r2SCAN predicts that LaTi4Pd2 (space group P4/nmm) has a density of 6.65 g/cm3, a cohesive energy Ec of 4.80 eV atom⁻¹ and a DOS at the Fermi level of 0.683 per eV per atom.
r2SCAN gives hcp Cd (-0.75% axial strain in the [11-20] direction) a density of 8.502 g/cm3, a mean nearest-neighbour distance of 2.954 Å and a shortest center-to-vertex distance in the Cd coordination polyhedron of 2.954 Å. Experimentally, unstrained Cd (P63/mmc) has a density of 8.69 g/cm³ (298 K).
r2SCAN gives Be2InSi2N5 (space group P21) a density of 4.35 g/cm3, a formation energy with respect to competing phases of 80 meV atom⁻¹ and a cohesive energy Ec of 5.39 eV atom⁻¹.
r²SCANh gives CdGe7P2 (space group I-4m2) a density of 5.01 g/cm3 and a formation energy with respect to competing phases of 42 meV atom⁻¹.
r2SCAN gives FrKCuAuTe2 (space group P3m1) a density of 6.428 g/cm3, a mean nearest-neighbour distance of 3.048 Å, a cell length a of 4.631 Å, a c lattice constant of 10.82 Å and a mean distance between the copper site and the 3 closest atoms of 2.673 Å.
r²SCAN+rVV10 gives amorphous 39.9Ta₂O₅·60.1TiO₂ (remark: a learned potential made the glass) a density of 6.31 g/cm3.
r²SCAN+rVV10 gives non-crystalline Si–Y–O–N (35.6 at.% Si, 5.8 at.% Y, 16.4 at.% O and 42.2 at.% N) (remark: a learned potential made the glass) a density of 3.322 g/cm3, a Young's modulus of elasticity of 187.954 GPa, an avg. CN of cations of 4.340, an average distance between bonded atoms of 1.867 Å and an energy of formation of -1.676 eV atom⁻¹.
HSE06 gives Ti15VO24 (space group P1) a density of 4.50 g/cm3 and a formation energy with respect to competing phases of 23 meV atom⁻¹.